Computed values

Formula; Symmetry; Case; Functional; Remark; Result
VTe; P4/nmm; at 300 K; r2SCAN+rVV10; -; "lattice thermal conductivity within one 100 nm grain (a) 8.2 W/(m K); lattice thermal conductivity within one 100 nm grain (b) 8.2 W/(m K); lattice thermal conductivity within one 100 nm grain (c) 0.93 W/(m K)"
Sn(110) (I4_1/amd) grown on LaSb(100) (Fm-3m); -; -; r2SCAN+rVV10; -; "work of separation 0.887 J/m²; shortest distance across 2.96 Å; contact potential 0.659 eV"
orthorhombic AgSb; Cmcm; -; r2SCAN+rVV10; -; "interband ε2 (3 eV) 10; interband ε2 (5 eV) 5.6"
monoclinic ZnCu2GeTe3S; Cm; V_S^{0} center; r2SCAN+rVV10; -; change of the net moment by a vacancy 0.00 μB
monoclinic In4HgI2Cl2; C2/m; -; r2SCAN+rVV10; -; "energy above hull 43 meV/atom; cohesive energy 2.51 eV/atom; density 5.56 g/cm³; formation energy with spin-orbit coupling -0.628 eV/atom"
orthorhombic SbInO3; Pnma; +3.6% [010]/[001] shear strain; BEEF-vdW; -; calculated band gap 1.87 eV
orthorhombic Na2KAsO4; Pmn2_1; -; DFT (r2SCAN); -; "electron mass (along b) 0.47 m_e; electron mass (along c) 0.48 m_e; electron mass (along a) 0.48 m_e"
monoclinic Li3N2H3; Pm; -; hybrid DFT (HSE06); -; "calculated least direct gap 3.46 eV; calculated band gap with spin-orbit coupling 3.31 eV"
tetragonal BaNaIF2; P4mm; -; r2SCAN shifted to the HSE06 gap + spin-orbit coupling; -; "refractive index at long wavelengths 1.65; electronic permittivity 2.74; refractive index at 589 nm 1.68; birefringence at long wavelengths 0.033; birefringence at 589 nm 0.038; Abbe number 33"
hexagonal Pb3AgZr5; P6_3/mcm; -; DFT (r2SCAN); -; "unscreened plasma energy of free electrons 2.60 eV; least unscreened plasma energy over polarisations 1.73 eV; lowest plasmon 15.34 eV; sunlight absorbed by an opaque piece 48 %; daylight through a 10 nm film 26 %; width of hyperbolic range 0.00 eV"
SmTb(PO4)2; I-4m2; -; hybrid DFT (HSE06); 4f levels left out; calculated band gap 7.72 eV
triclinic PtPd7Fe4; P-1; -; DFT (r2SCAN); -; "mean Bader basin volume (Fe) 11.1 Å³; mean Bader basin volume (Pd) 15.6 Å³; mean Bader basin volume (Pt) 17.2 Å³"
monoclinic MoLuO4I; C2/m; -; DFT (PBEsol); doubtful; "mean electronic relative permittivity 4.957; long-wavelength refractive index (mean over directions) 2.227"
Mg5Pt; Pmma; -; DFT (r2SCAN); -; energy of formation -0.34 eV per atom
trigonal GeAt2; P-3m1; -; r2SCAN shifted to the HSE06 gap + spin-orbit coupling; -; "refractive index at long wavelengths 3.43; electronic permittivity 11.8; refractive index at 589 nm 4.26; birefringence at long wavelengths 0.396; birefringence at 589 nm 0.763; onset of direct absorption at 1 per μm 1.32 eV"
tetragonal AuRh4La2As3; P-4m2; -; DFT (r2SCAN); -; resistivity times mean free path along worst axis 36.8 ×10⁻¹⁶ Ω m²
tetragonal ordered CuIn0.5Ga0.5S2; I-4; V_Cu center, 2a site (0, 0, 0), most favorable growth conditions for the defect; r2SCAN with HSE06 band edges; -; "formation energy with Fermi level at valence band top (charge 0) 0.81 eV; formation energy with Fermi level at valence band top (charge -1) 0.89 eV"
tetragonal Ga3Ni2Mn; P4/mmm; keeping the MnNi2Al3 lattice; DFT (r2SCAN); -; "density of states within about 0.4 eV of the Fermi level 0.438 states/eV per atom; shear modulus (Hill average) 51.07 GPa; Young's modulus (Hill average) 137.1 GPa; elastic constant C11 175.4 GPa; elastic constant C12 120.5 GPa; elastic constant C13 136.1 GPa"
rhombohedral Zr6BI12; R-3; -; r2SCAN+rVV10; -; hydrostatic bulk modulus 20.6 GPa
trigonal CaRb3Ge2Cl9; P-3m1; -; hybrid DFT (HSE06); -; calculated band gap 3.26 eV
monoclinic ZnSn2Pb3Te6; C2/m; -; DFT (r2SCAN); -; energy of formation -0.36 eV per atom
monoclinic ordered K0.2Na0.8Cl; C2/m; -; r2SCAN+rVV10; -; calculated least direct gap 5.84 eV
Mg2SiO4; Cmc21; -; DFT (r2SCAN); -; "rms displacement along one axis at 0 K (Mg) 0.050 Å; rms displacement along one axis at 0 K (Si) 0.040 Å; rms displacement along one axis at 0 K (O) 0.049 Å"
tetragonal Ga3Ir2Fe; P4/mmm; keeping the FeCo2Ga3 lattice; DFT-LDA; -; density of states within about 0.2 eV of the Fermi level 0.290 states/eV per atom